1. FeVNb6 [I4/mmm, tetragonal]: r²SCAN mean Bader basin volume (Nb) 17.3 Å³, mean Bader basin volume (V) 13.3 Å³, mean Bader basin volume (Fe) 16.1 Å³
2. thortveitite-type zinc pyrovanadate, (110) surface, O termination above O and Zn: r²SCAN tensile surface stress averaged over directions 2.5 N/m
3. Bi24NbAs7S48 [P1]: HSE06 theoretical least direct gap 1.48 eV
4. chalcopyrite silver gallium disulfide: r²SCAN (remark: signs depend on the cell's orientation) electrons' part of the Pockels coefficient (r41) -1.61 pm/V, electrons' part of the Pockels coefficient (r63) -1.53 pm/V
5. K4Cu3F10 [I4/mmm]: r²SCAN+U net moment 0.0 μB/atom
6. GdTlS2 [R-3m, rhombohedral]: r²SCAN+rVV10 shifted to the HSE06 gap refractive index at long wavelengths 2.60, electronic permittivity 6.76, refractive index at 589 nm 2.79, birefringence at long wavelengths 0.054, birefringence at 589 nm 0.066, onset of direct absorption at 1 per μm 3.12 eV
7. PdNbTa [P4/nmm, tetragonal]: PBEsol resistivity times mean free path, ρλ (in the basal plane) 8.296 10⁻¹⁶ Ω m², resistivity times mean free path, ρλ (along c) 17.43 10⁻¹⁶ Ω m², Poisson's ratio (Hill average) 0.353, longitudinal speed of sound in a polycrystal 4.856 km/s, transverse speed of sound in a polycrystal 2.316 km/s, elastic Debye temperature 304.3 K
8. C20F18N4 [P-1]: LDA (remark: doubtful: it includes the strain energy of another functional's geometry) energy of formation -0.9 eV/atom